Compound; Symmetry; Theory; Mean atoms-in-molecules (AIM) basin volume for La [Å^3]; Mean atoms-in-molecules (AIM) basin volume for Cu [Å^3]; Mean atoms-in-molecules (AIM) basin volume for S [Å^3]
La5CuS8; I-4; r²SCAN; 20.3; 15.5; 26.4